Calculated properties

At the r2SCAN level, corundum-type Mg4Ta2O9 (P-3c1) shows a magnetic moment of 0.00 μB per formula unit. According to r2SCAN, LiAlTeCl2 (Pmn21) has a magnetic moment of 0.00 μB per formula unit. At the r2SCAN+rVV10 level, Cr2TiTe4 (C2/m) shows a magnetic moment of 8.00 μB per formula unit. According to PBEsol+SOC, Zr4FePd (P4/mmm) (remark: another spin order may be lower) has a magnetic moment of 0.84 μB per formula unit. At the r2SCAN+rVV10 level, TiOCl (Pmmn) shows a magnetic moment of 0.00 μB per formula unit. At the r2SCAN level, Cr3O4(OH)2 (Cm) shows a magnetic moment of 8.00 μB per formula unit. According to r2SCAN, Zr2MnFe3 (Pmna) has a magnetic moment of 7.10 μB per formula unit. According to r2SCAN+rVV10, BaAg2PuCl8 (P-1) has a magnetic moment of 4.00 μB per formula unit. According to r2SCANh, Bi2O3 (P42) has a magnetic moment of 0.00 μB per formula unit. According to HSE06+D3, Sb3Te2S (P-3m1) has a magnetic moment of 0.00 μB per formula unit. According to r2SCAN, HfMo2O5 (C2/c) has a magnetic moment of 0.00 μB per formula unit. At the r2SCAN+rVV10 level, Sr4BiNTe (I4mm) shows a magnetic moment of 0.00 μB per formula unit. According to r2SCAN, Mn5Ge (P-3m1) has a magnetic moment of 3.45 μB per formula unit. According to HSE06, As2S5 (Pccn) has a magnetic moment of 0.00 μB per formula unit. At the r2SCAN+rVV10 level, CdBeTe2 (P-4m2) shows a magnetic moment of 0.00 μB per formula unit. According to HSE06, MnCu2Al3 (Cmmm) (remark: doubtful: it relaxed to a cell whose proportions differ from the given one's by over 8%) has a magnetic moment of 0.00 μB per formula unit. At the r2SCAN level, Pd5CdSe (P4/mmm) shows a magnetic moment of 0.00 μB per formula unit. At the HSE06 level, Sr5Al10Si14O48 (P1) shows a magnetic moment of 0.00 μB per formula unit. According to HSE06, ZnHfO3 (R-3) has a magnetic moment of 0.00 μB per formula unit. According to r2SCAN+U, MnAl2WO8 (Cmmm) has a magnetic moment of 0.00 μB per formula unit. According to r2SCANh, RbBiTe2 (R-3m) has a magnetic moment of 0.00 μB per formula unit. According to r2SCAN, NaLiCoN (Amm2) has a magnetic moment of 0.00 μB per formula unit. According to r2SCAN+rVV10, Ag16Sn7MoTe16Se8 (Pm) (remark: the magnetic order is undecided) has a magnetic moment of 0.00 μB per formula unit. At the r2SCAN+U level, FeGeSbO6 (P42nm) shows a magnetic moment of 0.00 μB per formula unit.